Simulation summary

formula  method  remark  result
CoSn  r²SCAN  -  volume change relative to the constituent elements -13.1 %; ΔfH -2.34 kJ/mol; formation energy relative to competing phases -1.94 kJ/mol; Young's modulus 207 GPa; incompressibility 144 GPa; modulus of elasticity in shear 82 GPa
NiGa with Co on 5 of 10 Ni sites  r²SCAN  -  volume change relative to the constituent elements -20.5 %; ΔfH -0.286 eV/atom; formation energy relative to competing phases 0.027 eV/atom
Pt13In9 with Al substituted for 4 of the 9 In atoms  r²SCAN  -  volume change relative to the constituent elements -7.18 %; ΔfH -0.701 eV/atom; formation energy relative to competing phases 0.069 eV/atom
AgIn with Au substituted for 1 of the 10 Ag atoms  r²SCAN  it fails the test of stability  volume change relative to the constituent elements -4.50 %; ΔfH -0.0105 eV/atom; formation energy relative to competing phases 0.079 eV/atom
Pd2In with Au on 3 of 16 Pd sites  r²SCAN  -  volume change relative to the constituent elements -11.3 %; ΔfH -0.528 eV/atom; formation energy relative to competing phases -0.013 eV/atom
doubly substituted Ni3Sn2 (Ni → Au at 1 of 12 Ni sites, Sn → Bi at 3 of 8 Sn sites)  r²SCAN  it fails the test of stability  volume change relative to the constituent elements -16.04 %; ΔfH -0.0818 eV/atom; formation energy relative to competing phases 0.0844 eV/atom
Au2Pb with In on 1 of 8 Pb sites  r²SCAN  -  volume change relative to the constituent elements -2.36 %; ΔfH -0.0676 eV/atom; formation energy relative to competing phases 0.0095 eV/atom
Cu3Sn with Ga substituted for 3 of the 10 Sn atoms  r²SCAN  -  volume change relative to the constituent elements -9.24 %; ΔfH -0.0282 eV/atom; formation energy relative to competing phases 0.019 eV/atom